Simulation summary

- HfRh2Cu in P4/mmm: HSE06 lowest optical phonon at the zone centre (negative if imaginary) 119.4 cm⁻¹
- tetragonal BaCdBiH in P4/nmm, no. 129, keeping the BaCdBiF lattice: PBEsol elastic constant C44 12.58 GPa, Poisson's ratio (Hill average) 0.285, longitudinal speed of sound in a polycrystal 2.620 km/s, transverse speed of sound in a polycrystal 1.437 km/s, elastic Debye temperature 161.0 K
- alpha-Sr2CrO4, moments aligned ↑↑↓: r2SCAN net magnetic moment 0.07 μB/atom
- monoclinic Y2Sc3Ru2 in C2/m, no. 12: r2SCAN field gradient Vzz (Y) 4.93 ×10²¹ V/m², field gradient's asymmetry (Y) 0.18, field gradient Vzz (Ru) 5.50 ×10²¹ V/m², field gradient's asymmetry (Ru) 0.18, quadrupole coupling size (Ru) 61.2 MHz, highest NQR line (Ru) 18.2 MHz
- orthorhombic Nb3B3C in Cmcm, no. 63, dilute oxygen at the carbon position (OC): r2SCAN (remark: with a chemical potential of -0.18 eV for the replaced atom) heat of solution from its element -2.83 eV
- tetragonal AuAl(1 0 0) slab in P4/nmm, no. 129, 10.6 Å slab: r2SCAN density of states within about 0.2 eV of the Fermi level 0.297 states/eV per atom
- monoclinic Rb3NpF7 in Cm, no. 8: HSE06 calculated band gap 4.26 eV
- hexagonal NiCu in P63/mmc, no. 194: r2SCAN bulk modulus 193 GPa
- tetragonal La2Ni3ZnSb4 in P-4m2, no. 115: MACE-MPA-0 (machine-learned potential) volume 21.2 Å³/atom
- tetragonal TiBe12 (titanium beryllide) in I4/mmm, no. 139, neutral vacancy on the beryllium sublattice (VBe), Wyckoff position 8i (0.35, 0, 0), Be-rich limit: r2SCAN unrelaxed formation energy 1.82 eV, change of net moment 0.0 μB
- rhombohedral GdCuO2 in R-3m, no. 166: r2SCAN rms displacement along one axis at 0 K (Gd) 0.034 Å, rms displacement along one axis at 0 K (Cu) 0.050 Å, rms displacement along one axis at 0 K (O) 0.055 Å
- rhombohedral NaTl4In3Br8 in R-3m, no. 166: r²SCAN+rVV10 electron density of states mass 0.29 m_e, effective density of conduction states at 300 K 3.9e+18 per cm³, distance to the next conduction band 0.10 eV, hole mass 0.36 m_e, hole density of states mass 0.58 m_e, effective density of valence states at 300 K 1.1e+19 per cm³